Computed values

Task: estimate the r²SCAN+SOC result for electron carriers in NbPtGa (F-43m) (remark: The undoped crystal's own electrons and holes change the coefficient by 10 μV/K or more up to 10¹⁸ per cm³ at 600 K and up to 10¹⁹ at 900 K, and the second set's often at heavier doping and lower temperature too. Those values hang on the gap, and on giving electrons and holes the same relaxation time. HSE06 gives these bands a gap of 0.92 eV).
Answer: thermoelectric power (TEP) at room temperature with doping of 1e+18 per cubic centimetre -406 uV/K, thermoelectric power (TEP) at room temperature with doping of 1e+19 per cubic centimetre -216 uV/K, thermoelectric power (TEP) at room temperature with doping of 1e+20 per cubic centimetre -76 uV/K and thermoelectric power (TEP) at room temperature with doping of 1e+21 per cubic centimetre -23 uV/K

Task: estimate the r²SCAN+rVV10 result for LaIn2SnTe4 (P2/m).
Answer: average Bader charge of La 1.67 e, average Bader charge of In 0.61 e, average Bader charge of Sn 0.67 e and average Bader charge of Te -0.89 e

Q: What does SevenNet-l3i5 (machine-learned potential) give for CsRbPdH4 (Pmmm)?
A: The average volume per atom is 24 Å³/atom.

Q: What does r2SCAN give for a neutral missing N atom (v_N) (next to 1 Ga) in In2Ga2N3As (R3m) (periodic cell with 32 atoms)?
A: The greatest distance moved by any host atom is 0.434 Å.

Q: What does r2SCAN give for Sr2Ir3AgSn4 (P-4m2)?
A: The imaginary part of the interband dielectric function at 0.5 eV is 84, the imaginary part of the interband dielectric function at 0.75 eV is 56, the imaginary part of the interband dielectric function at 1 eV is 36, the imaginary part of the interband dielectric function at 1.25 eV is 26, the imaginary part of the interband dielectric function at 1.5 eV is 18 and the imaginary part of the interband dielectric function at 2 eV is 11.

Q: What does HSE06 give for LaPS (Pnma) (+3% [100] uniaxial strain, lateral dimensions fixed)?
A: The calculated lowest direct band-gap energy E_dir is 1.262 eV, the strain energy is 8.457 meV atom⁻¹ and the applied uniaxial stress (σ > 0 for tension) is 3.821 GPa.

Q: What does r2SCAN give for Sr2AuO3 (Immm)?
A: The closest Au–O contact distance is 2.08 Å and the closest Sr–O contact distance is 2.42 Å.

Q: What does r²SCAN+rVV10 give for (C12H14N2)Br2 (P-1)?
A: The 4p-projected electron count per Br site in the occupied bands is 5.8 and the centre of gravity of the occupied Br 4p states with respect to the top of the valence band is -0.22 eV.